Q: What does SOGGA give for ordered NaBr$_{0.25}$Cl$_{0.75}$ (#221)?
A: The cell volume V is 182.4 Å³ and the number of atoms in the cell is 8.

Task: estimate the OFR2 result for C15 NbCr$_{2}$.
Answer: unit-cell volume 323.2 Å³ and number of atoms in the cell 24